Task: estimate the DFT-PBE result for TiVC2 (Fd-3m).
Answer: conventional cell volume 613.0 Å³ and number of atoms in the cell 64

Q: What does r2SCAN+rVV10 give for triclinic Ga1 Nb1 O48 Si22 (#1)?
A: The unit-cell volume is 902.9 Å³ and the number of formula units Z is 1.

Q: What does DFT-PBEsol give for rock-salt hafnium monocarbide (#225)?
A: The unit cell volume (Z = 4) is 97.94 Å³.

Task: estimate the DFT-PBEsol result for orthorhombic Mo7 W1 (#65).
Answer: volume of the conventional unit cell 245.9 Å³ and number of formula units Z 2

Task: estimate the TM result for tetragonal In1 Na1 S2 (#122) (remark: doubtful: it relaxed to a cell whose proportions differ from the given one's by over 8%).
Answer: volume of the unit cell (16 atoms) 402.2 Å³ and volume per atom 25.14 Å³

Task: estimate the r2SCAN+rVV10 result for trigonal Li2 Mn1 N2 (#164).
Answer: unit-cell volume 40.95 Å³ and number of atoms in the cell 5

Task: estimate the DFT-r2SCAN result for tetragonal Al1 Co1 Ir1 Nb1 (#131).
Answer: unit cell volume 115.3 Å³, number of formula units Z 2 and volume per atom 14.41 Å³

Task: estimate the PET-OMat-S (machine-learned potential) result for CuCo3Au3In3 (P3m1).
Answer: volume of the unit cell (Z = 1) 174.3 Å³

Q: What does DFT-r2SCAN give for orthorhombic Al1 C4 Sc2 Ti1 (#71)?
A: The unit cell volume is 175.8 Å³ and the number of formula units Z is 2.

Task: estimate the EAM (force field) result for tetragonal Co3 Fe2 Pd3 (#99).
Answer: unit cell volume 101.9 Å³ and number of formula units Z 1

Task: estimate the DFT-PBEsol result for MgCd4O5 (I4/mmm).
Answer: unit cell volume 246.9 Å³ and number of atoms in the cell 20

Q: What does DFT-HSE06 give for RbLa2TaO6 (P-31m)?
A: The conventional cell volume (10 atoms) is 223.7 Å³.